DFT results

HSE06 predicts that Ba1 F6 Si1 [#166] has a formation energy of -3.71 eV per atom. Experimentally, Ba1 F6 Si1 (R-3m) has a formation enthalpy of -2894 kJ/mol (298 K).
TM gives Cl6 Cs2 K1 V1 [#225] a formation energy of -1.89 eV per atom.
r2SCAN+rVV10 gives Bi2 Ca1 Mn1 [#129] a formation energy of -0.52 eV per atom.
r2SCAN+rVV10 predicts that Fe1 Ga2 S5 [#4] has a formation energy of -0.61 eV per atom.
r²SCAN predicts that Sr2Ge3 [Cmcm] has a formation energy of -0.57 eV per atom.
revTPSS predicts that C3 Pb3 Si4 [#160] (remark: doubtful: it includes the strain energy of another functional's geometry) has a formation energy of 0.75 eV per atom.
r²SCAN predicts that Hg2SnSiP4 [I-4] has a formation energy of -0.06 eV per atom.
r²SCAN gives K2 Pt4 S5 Se1 [#8] a formation energy of -0.81 eV per atom.
r²SCAN gives Mo1 O5 Y2 [#2] a formation energy of -3.26 eV per atom.
r2SCAN+rVV10 gives Ag1 Cl6 Cs1 Tc1 [#163] a formation energy of -1.27 eV per atom.
r²SCAN gives Ca2 In1 O6 Sb1 [#146] a formation energy of -2.41 eV per atom.
LDA gives Be1 Se6 Zn5 [#156] (remark: doubtful: it includes the strain energy of another functional's geometry) a formation energy of -0.66 eV per atom.
r²SCAN gives Cu1 Hf1 In1 Pd1 [#216] a formation energy of -0.48 eV per atom.
r²SCAN gives Nb2 Ni1 O9 Sr3 [#165] a formation energy of -2.97 eV per atom.
AM05 gives Ag2SnSTe2 [Cmc21] a formation energy of -0.06 eV per atom.
vdW-DF-cx predicts that 1T-TiSe$_2$ has a formation energy of -1.15 eV per atom.
r2SCAN+rVV10 predicts that Rb2 S3 Si1 [#12] has a formation energy of -1.32 eV per atom.
r²SCAN predicts that Ge1 Mo2 N4 [#119] has a formation energy of -0.34 eV per atom.
r2SCAN+rVV10 predicts that VRe2O9 [Cmc21] has a formation energy of -1.93 eV per atom.
revPBE+D3 gives orthorhombic Sb$_2$Se$_3$ a formation energy of -0.27 eV per atom. In experiments on it, the formation enthalpy is -128.7 kJ/mol (298.15 K, weighted average of two determinations, calorimetry).
SevenNet-0 (machine-learned potential) predicts that Cd2 Ge2 S1 Te3 [#123] has a formation energy of -0.24 eV per atom.
r2SCAN+rVV10 predicts that Bi1 Br8 Cd2 Cs1 [#12] has a formation energy of -1.09 eV per atom.
PBEsol gives Mg3 O5 Zn2 [#139] a formation energy of -2.25 eV per atom.
PET-OMat-S (machine-learned potential) predicts that Cd2 Hg2 Mg1 Te5 [#8] has a formation energy of -0.42 eV per atom.
PBEsol predicts that B3 K1 O5 [#14] has a formation energy of -2.48 eV per atom. In experiments on K2B6O10 (phase not stated), the formation enthalpy is -1107.4 kcal/mol (polycrystal, 298 K, solution calorimetry).
r²SCAN gives Ga1 In1 S2 [#140] a formation energy of -0.73 eV per atom.
PBEsol predicts that Ca2 Cd1 O3 [#71] has a formation energy of -2.14 eV per atom.
r2SCAN+rVV10 predicts that C15H14Cl2FNO3 [P-1] has a formation energy of -0.25 eV per atom.
PBEsol predicts that Co1 Fe1 Ga1 Ti1 [#216] has a formation energy of -0.55 eV per atom.
PBEsol predicts that Hf3 Se8 Zr1 [#47] (remark: doubtful: it relaxed to a cell whose proportions differ from the given one's by over 8%) has a formation energy of -0.99 eV per atom.
BEEF-vdW predicts that Nb1 O4 Sc1 [#88] has a formation energy of -3.11 eV per atom.
PET-OMat-S (machine-learned potential) gives Al5 Ga2 Sb7 [#160] a formation energy of -0.15 eV per atom.